{"formula": "Fe-Ni-Pt compound FeNi2Pt", "sg": "No. 139", "xc": "r2SCAN meta-GGA", "absolute local spin moment on Fe including SOC [μ_B]": 3.26, "absolute local spin moment on Ni including SOC [μ_B]": 0.83, "absolute local spin moment on Pt including SOC [μ_B]": 0.37, "net spin moment with SOC [μB per formula unit]": 5.03}
{"formula": "yttrium aluminum telluride (Y3AlTe)", "sg": "No. 12", "xc": "r2SCAN+rVV10", "Fermi-level density of states [per eV per atom]": 0.47}
{"formula": "scandium tin arsenide (Sc2SnAs)", "sg": "No. 63", "xc": "r2SCAN meta-GGA", "formation enthalpy [eV atom⁻¹]": -1.1}
{"formula": "beta-Ga2O3", "sg": "No. 12", "case": "zinc–fluorine defect pair (Zn_Ga–F_O)", "xc": "r2SCAN meta-GGA", "donor level (1+/0) above Ev [eV]": -0.04}